First-principles data

| Compound | Space group | experimental value | Theory | Result |
|---|---|---|---|---|
| LaCuOS | P4/nmm | density = 6.14 g/cm³ (measured density) | r²SCAN | shear modulus 43.1 GPa; Young's modulus 112 GPa; Poisson ratio 0.29; density 6.15 g/cm³; hydrostatic bulk modulus 89.1 GPa; universal anisotropy index 0.31 |
| K2Nd(NO3)5·2H2O | Fdd2 | - | r²SCAN | shear modulus 10.0 GPa; Young's modulus 26.1 GPa; Poisson ratio 0.31; density 2.59 g/cm³; hydrostatic bulk modulus 22.9 GPa; universal anisotropy index 0.28 |
| CaTi₁₁O₂₀ | P-1 | - | r2SCAN+U | shear modulus 70.5 GPa; Young's modulus 182 GPa; Poisson ratio 0.29; density 4.13 g/cm³; hydrostatic bulk modulus 143 GPa; universal anisotropy index 0.41 |
| KNaCdSnS₄ | I-4 | - | r2SCAN+rVV10 | shear modulus 11.5 GPa; Young's modulus 30.6 GPa; Poisson ratio 0.33; density 3.37 g/cm³; hydrostatic bulk modulus 25.6 GPa; universal anisotropy index 1.8 |
| EuRuIn₅ | P4/mmm | - | r²SCAN | shear modulus 42 GPa; Young's modulus 103 GPa |
| TaSi₂P₄ | P6₃/mmc | - | r2SCAN+D4 | shear modulus 37 GPa; Young's modulus 90 GPa |
| MgRuAs | P-62m | - | r²SCAN | shear modulus 61.3 GPa; Young's modulus 161 GPa; Poisson ratio 0.31; density 7.12 g/cm³; hydrostatic bulk modulus 142 GPa; universal anisotropy index 0.32 |
| Ti₃Nb₃Bi₂ | R32 | - | r²SCAN | shear modulus 35.7 GPa; Young's modulus 98.5 GPa; Poisson ratio 0.38; density 9.24 g/cm³; hydrostatic bulk modulus 136 GPa; universal anisotropy index 1.3 |